Calculated properties

cubic Lu3Au3Sb4 (I-43d, no. 220) / r²SCAN, quasi-harmonic to first order, at constant pressure, with the electrons' part, if any / Cp(300 K) from r2SCAN 251 J/(mol K)
orthorhombic PrGeBi (Cmcm, no. 63) / r²SCAN+rVV10, quasi-harmonic to first order, at constant pressure, with the electrons' part, if any / Cp(300 K) from r2SCAN 75.0 J/(mol K)
monoclinic YTa3O9 (P21/m, no. 11) / r²SCAN, quasi-harmonic to first order, at constant pressure, with the electrons' part, if any / Cp(300 K) from r2SCAN 247 J/(mol K)
ZrTi2Ga4 (I4/mmm) / r²SCAN, quasi-harmonic to first order, at constant pressure, with the electrons' part, if any / Cp(300 K) from r2SCAN 168.7 J/(mol K)